First-principles data

formula & symmetry & system & theory & result \\
\hline
Cr2VO5 & I41/amd & at 300 K & r2SCAN+U & median speed (heat carriers along the best direction) 3.3 km/s; median lifetime (heat carriers along the best direction) 7.7 ps \\
CuSe2Br & P21/c & at 300 K & r2SCAN+rVV10 & median speed (heat carriers along the best direction) 1.3 km/s; median lifetime (heat carriers along the best direction) 13 ps \\
Nd1 S3 Yb1 & Cmcm & at 300 K & DFT (r2SCAN) & median speed (heat carriers along the best direction) 1.8 km/s; median lifetime (heat carriers along the best direction) 8.3 ps \\
hexagonal barium aluminate & P63 & at 300 K & DFT (r2SCAN) & median speed (heat carriers along the worst direction) 1.0 km/s; median lifetime (heat carriers along the worst direction) 0.60 ps \\
Cd1 Rb1 Tb1 Te3 & Cmcm & at 300 K & r2SCAN+rVV10 & median speed (heat carriers along the best direction) 1.2 km/s; median lifetime (heat carriers along the best direction) 10 ps \\
K2LiAlP2 & Ibam & at 300 K & DFT (r2SCAN) & median speed (heat carriers along the worst direction) 1.8 km/s; median lifetime (heat carriers along the worst direction) 14 ps \\
tungsten sulfoselenide & P-6m2 & at 300 K & r2SCAN+rVV10 & median speed (heat carriers along the best direction) 2.3 km/s; median lifetime (heat carriers along the best direction) 65 ps \\
PbBAsO5 & P31 & at 300 K & DFT (r2SCAN) & median speed (heat carriers along the best direction) 2.3 km/s \\
Bi1 In1 S3 & Pnma & at 300 K & r2SCAN+rVV10 & median speed (heat carriers along the best direction) 1.3 km/s; median lifetime (heat carriers along the best direction) 9.1 ps \\
HoSeF & Pnma & at 300 K & DFT (r2SCAN) & median speed (heat carriers along the best direction) 1.7 km/s; median lifetime (heat carriers along the best direction) 9.9 ps \\
Al1 B2 Bi1 O6 & C2 & at 300 K & DFT (r2SCAN) & median speed (heat carriers along the worst direction) 1.4 km/s \\
K1 S4 Si1 Yb1 & P21 & at 300 K & DFT (r2SCAN) & median speed (heat carriers along the worst direction) 1.4 km/s; median lifetime (heat carriers along the worst direction) 20 ps \\
KBaB5O9 & P21/c & at 600 K & DFT (r2SCAN) & median speed (heat carriers along the best direction) 1.7 km/s; median lifetime (heat carriers along the best direction) 1.5 ps \\
Ga2 Se2 Sr1 Te2 & Cccm & at 300 K & r2SCAN+rVV10 & median speed (heat carriers along the worst direction) 1.3 km/s; median lifetime (heat carriers along the worst direction) 11 ps \\
Bi1 Ga1 Se5 Sr2 & Cmc21 & at 600 K & r2SCAN+rVV10 & median speed (heat carriers along the worst direction) 1.3 km/s; median lifetime (heat carriers along the worst direction) 8.6 ps \\
Ba2MgZrS5 & Cmc21 & at 300 K & r2SCAN+rVV10 & median speed (heat carriers along the worst direction) 1.8 km/s; median lifetime (heat carriers along the worst direction) 18 ps \\